Simulation summary

| compound | symmetry | system | theory | vacuum work function [eV] |
|---|---|---|---|---|
| PrMn2Si2 (praseodymium manganese silicide) | I4/mmm | (101) surface, top layer a half layer of Pr, then Mn | DFT (r2SCAN) | 3.0 |